Ag1 Ce1 Mg1 [P-62m] by r²SCAN => cerium 5d density of states at the Fermi energy per eV per cerium atom 1.32, cerium 4f density of states at the Fermi energy per eV per cerium atom 0.44, silver 4d density of states at the Fermi energy per eV per silver atom 0.041
AsSeCl [P3m1], at 3 GPa by DFT-LDA => wavenumber of the lowest-lying optical phonon at the Brillouin zone centre (negative if imaginary) 132.1 cm^-1
scandium monoselenide [P63mc] by vdW-DF-cx => electronic DOS in a window of about ±0.2 eV centered on the Fermi energy 1.740 states/eV per atom, mean Fermi velocity ⟨vF⟩ 1.369 10⁵ m/s, relative energy E_rel (reference: P63/mmc structure) 533.7 meV atom⁻¹
rock-salt LaN [Fm-3m] by HSE => theoretical E_gap 0.81 eV
ZnSn4 [I4/mmm] by HSE => theoretical E_gap 0.00 eV
Mn1 O3 Zn1 [Pnma] by r2SCAN+U shifted to the HSE06 gap => threshold energy for direct absorption of 1 per micrometer 3.33 eV, theoretical absorption onset relative to the band gap 0.34 eV, threshold energy for direct absorption of 10 per micrometer 3.44 eV, optical absorption coefficient for vertical transitions at a wavelength of 589 nm 0.00 per μm, ideal solar cell efficiency for a 0.5 μm thick absorber with direct absorption only 2.3 %
Lu3O [R-3c] by r²SCAN => volumetric mass density 10.68 g/cc, average nearest-neighbor distance 2.380 Å, unit cell dimension a 5.981 Å, c lattice constant 16.29 Å, mean bond length between the Lu site and its 2 nearest neighbours 2.380 Å
Mg2 Mn1 Sc2 [I4/mmm] by PBEsol+SOC => electronic DOS in a window of about ±0.2 eV centered on the Fermi energy 0.822 states/eV per atom, maximum site-projected spin moment 1.138 Bohr magnetons, maximum absolute local orbital moment 0.010 Bohr magnetons
Pb6SiO8 [F-43m] by GGA-PBEsol => formation energy from the elements -1.49 eV/atom
F6 Hf1 Pd1 [R-3] by r²SCAN => formation energy from the elements -3.04 eV/atom
Hf1 Te4 [P4/mcc] by r2SCAN+rVV10 => formation energy from the elements -0.58 eV/atom
F1 I5 P3 Rh3 [P31m] by r2SCAN+D3(BJ) => formation energy from the elements -0.66 eV/atom
Cu2 Mg1 O4 [I41/a], neutral point defect V_Mg, magnesium-rich environment by r²SCAN => defect formation energy (no ionic relaxation) 10.11 eV, ΔM_net 2 Bohr magnetons
chalcopyrite zinc tin phosphide by an optimally tuned hybrid (PBE-based) => tuned amount of Fock exchange in the short range 21.5 %, spread Ω of the Wannier function used in the optimal tuning 3.03 Å²
Sb2Se3(101)/ZnAs2(100) by r2SCAN+rVV10 with HSE06 band edges => VBM of the film relative to the substrate -0.90 eV, CBM of the film relative to the substrate -0.44 eV
Sr3WO6 [P21/c] by r²SCAN => convex hull distance ΔE_hull 6 meV atom⁻¹, cohesive energy (E_coh) 6.03 eV/atom, volumetric mass density 6.11 g/cc, SOC-corrected formation energy -2.982 eV/atom
In40O60 glass (at.%), point defect Ge_In, site average by HSE (remark: this method missed its lab check; a learned potential made the glass; only 1 of 6 sites gave a value) => vertical CTL (0 → +1) vs. VBM 0.70 eV, energy separation from the vertical 0 → +1 level up to the conduction band edge 1.21 eV
C24H26N2O14Zn2 [P-1] by r2SCAN+rVV10 => nitrogen electric field gradient (Vzz) -6.22 ×10²¹ V/m², asymmetry parameter of the electric field gradient at N 0.16, magnitude of CQ(N) 3.08 MHz, frequency of the uppermost N NQR line 2.43 MHz, zinc electric field gradient (Vzz) -2.41 ×10²¹ V/m², asymmetry parameter of the electric field gradient at Zn 0.77
Ti1 W1 [Cmmm] by r2SCAN+DMFT at 600 K with a fixed double counting => minimum of the magnetic-ion character at the VBM and at the CBM (DMFT, 0 if gapless or if the gap is set by a wide band) 0.00 %
C16H15NO3S2 [P-1], self-trapped electron by r2SCAN+rVV10 => self-trapping energy 0.28 eV, energy level below the conduction band minimum 0.77 eV, lattice distortion energy 0.49 eV
Ba1 Mg1 Sb2 Sn1 [Cmc21], electrons by r2SCAN + spin-orbit coupling (remark: The undoped crystal's own electrons and holes change the coefficient by 10 μV/K or more up to 10²⁰ per cm³ at 300 K, up to 10²⁰ at 600 K and up to 10²⁰ at 900 K, and the second set's often at heavier doping and lower temperature too. Those values hang on the overlap, and on giving electrons and holes the same relaxation time. r2SCAN can close a real gap. HSE06 gives these bands no gap) => thermopower S with 1e+18 carriers/cm³ at 900 K -20 μV K⁻¹, thermopower S with 1e+19 carriers/cm³ at 900 K -20 μV K⁻¹, thermopower S with 1e+20 carriers/cm³ at 900 K -25 μV K⁻¹, thermopower S with 1e+21 carriers/cm³ at 900 K -42 μV K⁻¹
Mg1 P2 [P43212], point defect H_i, in the growth environment that most promotes this defect by r2SCAN with HSE06 band edges => defect formation energy with EF halfway between the VBM and CBM 1.41 eV
FrCoCl3 [P63/mmc] by r2SCAN+U+rVV10 shifted to the HSE06 gap => refractive index at 589 nm (E ⊥ c) 1.79, index of refraction along c at a wavelength of 589 nm 1.81
Ge4 S1 Sn2 Te5 [P3m1] by GGA-PBEsol (remark: without LO-TO splitting) => highest phonon wavenumber at q = 0 (without LO–TO splitting) 206 cm^-1
Fe6GaGe [P-6m2] by r²SCAN => ε″ (interband, 0.5 eV) 78, ε″ (interband, 0.75 eV) 45, ε″ (interband, 1 eV) 33, ε″ (interband, 1.25 eV) 22, ε″ (interband, 1.5 eV) 23, ε″ (interband, 2 eV) 22
monoclinic gallium(III) oxide, Li_Ga–Zn_Ga pair by r²SCAN (remark: the host may rearrange around Li_Ga–Zn_Ga(+1)) => (1+/0) defect level above the top of the valence band 0.28 eV
Ca1 O6 Y2 Zr1 [R3], at T = 600 K by r²SCAN => phonon thermal conductivity 4.5 W/(m K), isotopically pure lattice thermal conductivity 4.5 W/(m K), κ_lat (grain size 100 nm) 3.2 W/(m K), phononic thermal diffusivity 1.6 mm²/s, ρc_v 2.78 MJ/(m³ K), heat-capacity-weighted anharmonic linewidth (% of frequency) 4.0
Zn2TeS [Cm], N on Te's site, site 2a at 0.43 0 0.79, in the growth that favours it most by r2SCAN with HSE06 band edges => defect formation energy with EF halfway between the VBM and CBM 1.62 eV
Cd1 Hg1 Se1 Te1 [R3m] by r2SCAN+rVV10 => mean vibrational frequency 101 cm^-1, θD (from mean phonon frequency) 193 K, largest phonon band gap 0 cm^-1, ZPVE 18.7 meV atom⁻¹, specific heat at constant volume at 298 K 0.187 J/g·K
HfCr2 [Fd-3m], (111) surface, ending in Hf over Cr and, on the other side, ending in 3 Cr over Hf by r²SCAN => surface energy γ̄ (mean of top and bottom surfaces) 2.27 J/m², average isotropic surface stress (positive = tensile) 0.1 N/m
Cr1 S8 Zr3 [R-3m], at T = 300 K by r2SCAN+rVV10 (remark: metallic, and in good metals electrons carry most of the heat; the lattice part leaves out scattering by electrons, so may be too high) => intragranular κ_lat along the a axis (grain size 100 nm) 3.8 W/(m K), lattice thermal conductivity along the b axis within a single 100 nm grain 3.8 W/(m K), c-axis lattice thermal conductivity of a single 100 nm grain 1.2 W/(m K)
As3 Cd2 I1 [C2/c] by r2SCAN + spin-orbit coupling (remark: The undoped crystal's own electrons and holes change the coefficient by 10 μV/K or more up to 10¹⁸ per cm³ at 900 K, and the second set's often at heavier doping and lower temperature too. Those values hang on the gap, and on giving electrons and holes the same relaxation time. r2SCAN usually makes a gap too narrow. HSE06 gives these bands a gap of 1.44 eV) => intrinsic S at T = 600 K (DOS scattering model) -858 μV K⁻¹, intrinsic S at T = 900 K (DOS scattering model) -606 μV K⁻¹